Simulation summary

Calculations on Si on Al's site in Ag2AlBS4 (space group I-4) with HSE06 yield a (−/+) level relative to the valence band maximum of 2.34 eV and a (−/+) level's depth below the conduction band minimum of 0.88 eV.

With HSE06, we obtain for S vacancy in LaCuTeS (space group P21/c) (remark: further charges may be stable) a (+/2+) level relative to the valence band maximum of 0.51 eV, a (+/2+) level's depth below the conduction band minimum of 0.55 eV, a (0/+) level relative to the valence band maximum of 0.75 eV and a (0/+) level's depth below the conduction band minimum of 0.32 eV.

Calculations on nitrogen replacing oxygen in Ruddlesden-Popper Ca3Ti2O7 (at (0.08, 0.04, 0.24) on the 8b Wyckoff position) with HSE06 (remark: further charges may be stable) yield a (−/3+) level relative to the valence band maximum of 2.03 eV and a (−/3+) level's depth below the conduction band minimum of 2.03 eV.

With r2SCAN with HSE06 band edges, we obtain for an arsenic vacancy in SrZn2(AsO4)2 (space group #14) (4e site (0.45, 0.7, 0.06)) a (2+/3+) level relative to the valence band maximum of 0.06 eV, a (2+/3+) level's depth below the conduction band minimum of 5.01 eV, a (+/2+) level relative to the valence band maximum of 1.60 eV, a (+/2+) level's depth below the conduction band minimum of 3.47 eV, a (0/+) level relative to the valence band maximum of 2.28 eV and a (0/+) level's depth below the conduction band minimum of 2.79 eV.

With DD-RSH-CAM, we obtain for an oxygen vacancy in dolomite-type MgSn(BO3)2 (remark: further charges may be stable) a (0/2+) level relative to the valence band maximum of 4.29 eV and a (0/2+) level's depth below the conduction band minimum of 3.56 eV.

Calculations on phosphorus replacing oxygen in cassiterite (SnO2) with HSE06 (remark: further charges may be stable) yield a (+/3+) level relative to the valence band maximum of 2.25 eV, a (+/3+) level's depth below the conduction band minimum of 0.59 eV and a (0/+) level's depth below the conduction band minimum of 0.03 eV.

Calculations on interstitial chlorine in amorphous GeO2 (avg. over sites) with HSE06 (remark: this method failed its lab check; a learned potential made the glass) yield a (0/+) level relative to the valence band maximum of 2.09 eV, a (0/+) level's depth below the conduction band minimum of 3.14 eV, a (−/0) level relative to the valence band maximum of 2.24 eV, a (−/0) level's depth below the conduction band minimum of 2.98 eV, a (−/+) level relative to the valence band maximum of 2.16 eV and a (−/+) level's depth below the conduction band minimum of 3.06 eV.

With r2SCAN with HSE06 band edges, we obtain for an oxygen vacancy in In2Ti2O7 (space group #12) (Wyckoff position 2c at (0, 0, 0.5)) (remark: further charges may be stable) a (0/2+) level relative to the valence band maximum of 3.72 eV and a (0/2+) level's depth below the conduction band minimum of 1.14 eV.